{"compound": "orthorhombic BaTm2Se4", "space_group": "Pnma, #62", "system": "temp. 600 K", "method": "r2SCAN+rVV10", "wavenumber below which modes carry 50% of the heat in a polycrystal with 100 nm grains [cm^-1]": 46, "wavenumber below which modes carry 90% of the heat in a polycrystal with 100 nm grains [cm^-1]": 97}
{"compound": "rhombohedral Zn2MnAl3S8", "space_group": "R-3m, #166", "system": "temp. 300 K", "method": "DFT (r2SCAN)", "wavenumber below which modes carry 50% of the heat in a polycrystal with 100 nm grains [cm^-1]": 80, "wavenumber below which modes carry 90% of the heat in a polycrystal with 100 nm grains [cm^-1]": 206}
{"compound": "YbBi2O4I", "space_group": "P4/mmm", "system": "at 300 K", "method": "DFT (r2SCAN)", "wavenumber below which modes carry 50% of the heat in a polycrystal with 100 nm grains [cm^-1]": 74, "wavenumber below which modes carry 90% of the heat in a polycrystal with 100 nm grains [cm^-1]": 309}
{"compound": "cubic CdSc2Se4", "space_group": "Fd-3m, #227", "system": "temp. 600 K", "method": "r2SCAN+rVV10", "wavenumber below which modes carry 50% of the heat in a polycrystal with 100 nm grains [cm^-1]": 42, "wavenumber below which modes carry 90% of the heat in a polycrystal with 100 nm grains [cm^-1]": 148}
{"compound": "Ba2GeAs2", "space_group": "P21/c", "system": "at 600 K", "method": "r2SCAN+rVV10", "wavenumber below which modes carry 50% of the heat in a polycrystal with 100 nm grains [cm^-1]": 37, "wavenumber below which modes carry 90% of the heat in a polycrystal with 100 nm grains [cm^-1]": 83}
{"compound": "KV3O8", "space_group": "P21/m", "system": "at 300 K", "method": "DFT (r2SCAN)", "wavenumber below which modes carry 50% of the heat in a polycrystal with 100 nm grains [cm^-1]": 53, "wavenumber below which modes carry 90% of the heat in a polycrystal with 100 nm grains [cm^-1]": 408}
{"compound": "orthorhombic La2CuAlS5", "space_group": "Cmc2_1, #36", "system": "temp. 300 K", "method": "DFT (r2SCAN)", "wavenumber below which modes carry 50% of the heat in a polycrystal with 100 nm grains [cm^-1]": 68, "wavenumber below which modes carry 90% of the heat in a polycrystal with 100 nm grains [cm^-1]": 179}
{"compound": "orthorhombic Li2PdO2", "space_group": "Immm, #71", "system": "temp. 300 K", "method": "DFT (r2SCAN)", "wavenumber below which modes carry 50% of the heat in a polycrystal with 100 nm grains [cm^-1]": 126, "wavenumber below which modes carry 90% of the heat in a polycrystal with 100 nm grains [cm^-1]": 262}
{"compound": "LiNi(SO4)F", "space_group": "P-1", "system": "at 300 K", "method": "r2SCAN+U", "wavenumber below which modes carry 50% of the heat in a polycrystal with 100 nm grains [cm^-1]": 74, "wavenumber below which modes carry 90% of the heat in a polycrystal with 100 nm grains [cm^-1]": 203}
{"compound": "orthorhombic MnGaAlO4", "space_group": "Cmcm, #63", "system": "temp. 300 K", "method": "r2SCAN+U", "wavenumber below which modes carry 50% of the heat in a polycrystal with 100 nm grains [cm^-1]": 106, "wavenumber below which modes carry 90% of the heat in a polycrystal with 100 nm grains [cm^-1]": 238}
{"compound": "gamma-palladium(II) chloride", "system": "temp. 300 K", "method": "r2SCAN+rVV10", "wavenumber below which modes carry 50% of the heat in a polycrystal with 100 nm grains [cm^-1]": 65, "wavenumber below which modes carry 90% of the heat in a polycrystal with 100 nm grains [cm^-1]": 156}
{"compound": "YCuSnSe3", "space_group": "P21/m", "system": "at 300 K", "method": "DFT (r2SCAN)", "wavenumber below which modes carry 50% of the heat in a polycrystal with 100 nm grains [cm^-1]": 38, "wavenumber below which modes carry 90% of the heat in a polycrystal with 100 nm grains [cm^-1]": 124}
{"compound": "In2RhS4", "space_group": "Imma", "system": "at 600 K", "method": "DFT (r2SCAN)", "wavenumber below which modes carry 50% of the heat in a polycrystal with 100 nm grains [cm^-1]": 47, "wavenumber below which modes carry 90% of the heat in a polycrystal with 100 nm grains [cm^-1]": 149}
{"compound": "monoclinic SrMg2Al2N4", "space_group": "Cm, #8", "system": "temp. 600 K", "method": "DFT (r2SCAN)", "wavenumber below which modes carry 50% of the heat in a polycrystal with 100 nm grains [cm^-1]": 174, "wavenumber below which modes carry 90% of the heat in a polycrystal with 100 nm grains [cm^-1]": 440}
{"compound": "monoclinic Ca2MgMnSe4", "space_group": "P2/m, #10", "system": "temp. 300 K", "method": "DFT (r2SCAN)", "wavenumber below which modes carry 50% of the heat in a polycrystal with 100 nm grains [cm^-1]": 82, "wavenumber below which modes carry 90% of the heat in a polycrystal with 100 nm grains [cm^-1]": 158}
{"compound": "HfH2Te", "space_group": "R3m", "system": "at 300 K", "method": "DFT (r2SCAN)", "wavenumber below which modes carry 50% of the heat in a polycrystal with 100 nm grains [cm^-1]": 85, "wavenumber below which modes carry 90% of the heat in a polycrystal with 100 nm grains [cm^-1]": 143}
{"compound": "monoclinic Li2NiO3", "space_group": "C2/m, #12", "system": "temp. 300 K", "method": "r2SCAN+U", "wavenumber below which modes carry 50% of the heat in a polycrystal with 100 nm grains [cm^-1]": 150, "wavenumber below which modes carry 90% of the heat in a polycrystal with 100 nm grains [cm^-1]": 366}
{"compound": "rhombohedral NiIn2GeO6", "space_group": "R3, #146", "system": "temp. 300 K", "method": "r2SCAN+U", "wavenumber below which modes carry 50% of the heat in a polycrystal with 100 nm grains [cm^-1]": 86, "wavenumber below which modes carry 90% of the heat in a polycrystal with 100 nm grains [cm^-1]": 204}
{"compound": "orthorhombic BaIn2Te2S2", "space_group": "Cccm, #66", "system": "temp. 300 K", "method": "r2SCAN+rVV10", "wavenumber below which modes carry 50% of the heat in a polycrystal with 100 nm grains [cm^-1]": 39, "wavenumber below which modes carry 90% of the heat in a polycrystal with 100 nm grains [cm^-1]": 120}
{"compound": "orthorhombic Cs2IrOCl5", "space_group": "Cmcm, #63", "system": "temp. 300 K", "method": "r2SCAN+rVV10", "wavenumber below which modes carry 50% of the heat in a polycrystal with 100 nm grains [cm^-1]": 23, "wavenumber below which modes carry 90% of the heat in a polycrystal with 100 nm grains [cm^-1]": 66}
{"compound": "Ca2SnS4", "space_group": "Cmmm", "system": "at 600 K", "method": "r2SCAN+rVV10", "wavenumber below which modes carry 50% of the heat in a polycrystal with 100 nm grains [cm^-1]": 85, "wavenumber below which modes carry 90% of the heat in a polycrystal with 100 nm grains [cm^-1]": 204}
{"compound": "LuCuS2", "space_group": "Pnma", "system": "at 300 K", "method": "DFT (r2SCAN)", "wavenumber below which modes carry 50% of the heat in a polycrystal with 100 nm grains [cm^-1]": 44, "wavenumber below which modes carry 90% of the heat in a polycrystal with 100 nm grains [cm^-1]": 124}
{"compound": "rhombohedral KLi6TaO6", "space_group": "R-3m, #166", "system": "temp. 600 K", "method": "DFT (r2SCAN)", "wavenumber below which modes carry 50% of the heat in a polycrystal with 100 nm grains [cm^-1]": 87, "wavenumber below which modes carry 90% of the heat in a polycrystal with 100 nm grains [cm^-1]": 396}
{"compound": "α-NaFeO2-type SrHfN2", "system": "temp. 300 K", "method": "DFT (r2SCAN)", "wavenumber below which modes carry 50% of the heat in a polycrystal with 100 nm grains [cm^-1]": 122, "wavenumber below which modes carry 90% of the heat in a polycrystal with 100 nm grains [cm^-1]": 246}
{"compound": "BaSi7P10", "space_group": "P1", "system": "at 300 K", "method": "DFT (r2SCAN)", "wavenumber below which modes carry 50% of the heat in a polycrystal with 100 nm grains [cm^-1]": 92, "wavenumber below which modes carry 90% of the heat in a polycrystal with 100 nm grains [cm^-1]": 226}
{"compound": "Mg2Ga2Se5", "space_group": "P-3m1", "system": "at 300 K", "method": "r2SCAN+rVV10", "wavenumber below which modes carry 50% of the heat in a polycrystal with 100 nm grains [cm^-1]": 68, "wavenumber below which modes carry 90% of the heat in a polycrystal with 100 nm grains [cm^-1]": 109}
{"compound": "Nd2O2(O2)", "space_group": "C2/m", "system": "at 600 K", "method": "DFT (r2SCAN)", "wavenumber below which modes carry 50% of the heat in a polycrystal with 100 nm grains [cm^-1]": 93, "wavenumber below which modes carry 90% of the heat in a polycrystal with 100 nm grains [cm^-1]": 199}
{"compound": "topaz-type Al2GeO4F2", "system": "temp. 300 K", "method": "DFT (r2SCAN)", "wavenumber below which modes carry 50% of the heat in a polycrystal with 100 nm grains [cm^-1]": 122, "wavenumber below which modes carry 90% of the heat in a polycrystal with 100 nm grains [cm^-1]": 322}
{"compound": "CuV2O6", "space_group": "C2/c", "system": "at 300 K", "method": "DFT (r2SCAN)", "wavenumber below which modes carry 50% of the heat in a polycrystal with 100 nm grains [cm^-1]": 113, "wavenumber below which modes carry 90% of the heat in a polycrystal with 100 nm grains [cm^-1]": 683}
{"compound": "SiPN3", "space_group": "Cc", "system": "at 600 K", "method": "DFT (r2SCAN)", "wavenumber below which modes carry 50% of the heat in a polycrystal with 100 nm grains [cm^-1]": 171, "wavenumber below which modes carry 90% of the heat in a polycrystal with 100 nm grains [cm^-1]": 373}
{"compound": "rhombohedral NiMnTeS", "space_group": "R3m, #160", "system": "temp. 300 K", "method": "r2SCAN+rVV10", "wavenumber below which modes carry 50% of the heat in a polycrystal with 100 nm grains [cm^-1]": 41, "wavenumber below which modes carry 90% of the heat in a polycrystal with 100 nm grains [cm^-1]": 92}
{"compound": "monoclinic In3AsSe3", "space_group": "Cm, #8", "system": "temp. 300 K", "method": "r2SCAN+rVV10", "wavenumber below which modes carry 50% of the heat in a polycrystal with 100 nm grains [cm^-1]": 45, "wavenumber below which modes carry 90% of the heat in a polycrystal with 100 nm grains [cm^-1]": 78}